{"compound": "tetragonal Mo1 Ni2 Si2", "space_group": "P4/mbm", "method": "DFT-r2SCAN", "permittivity at 633 nm (ε1)": 15, "permittivity at 633 nm (ε2)": 13}
{"compound": "tetragonal Ce2 Mn2 O7 Ra1", "space_group": "I4/mmm", "method": "r2SCAN+U", "permittivity at 633 nm (ε1)": 1.7, "permittivity at 633 nm (ε2)": 2.0}
{"compound": "La3Ru8P8", "space_group": "P4/mmm", "method": "DFT-r2SCAN", "permittivity at 633 nm (ε1)": 5.6, "permittivity at 633 nm (ε2)": 14}
{"compound": "rhombohedral La4 Mg1 Zn2", "space_group": "R-3m", "method": "DFT-r2SCAN", "permittivity at 633 nm (ε1)": -3.7, "permittivity at 633 nm (ε2)": 23}
{"compound": "LaAsSe", "space_group": "P21/m", "method": "r2SCAN+rVV10", "permittivity at 633 nm (ε1)": 11, "permittivity at 633 nm (ε2)": 7.7}
{"compound": "hexagonal La1 Pd6 Sb4", "space_group": "P-6m2", "method": "DFT-r2SCAN", "permittivity at 633 nm (ε1)": -3.2, "permittivity at 633 nm (ε2)": 14}
{"compound": "cubic Al1 Fe4 Ta1", "space_group": "F-43m", "method": "DFT-r2SCAN", "permittivity at 633 nm (ε1)": -0.63, "permittivity at 633 nm (ε2)": 23}
{"compound": "cubic Ho1 Zn1", "space_group": "Pm-3m", "method": "DFT-r2SCAN", "permittivity at 633 nm (ε1)": 3.2, "permittivity at 633 nm (ε2)": 19}
{"compound": "Nb3RhN", "space_group": "Cmcm", "method": "DFT-r2SCAN", "permittivity at 633 nm (ε1)": -0.27, "permittivity at 633 nm (ε2)": 27}
{"compound": "orthorhombic Pr1 Pt1", "space_group": "Pnma", "method": "DFT-r2SCAN", "permittivity at 633 nm (ε1)": 6.2, "permittivity at 633 nm (ε2)": 13}
{"compound": "monoclinic Au6 In1 Ti2", "space_group": "C2/m", "method": "DFT-r2SCAN", "permittivity at 633 nm (ε1)": 4.1, "permittivity at 633 nm (ε2)": 24}
{"compound": "cubic In1 Ni4 Zr1", "space_group": "F-43m", "method": "DFT-r2SCAN", "permittivity at 633 nm (ε1)": -2.0, "permittivity at 633 nm (ε2)": 16}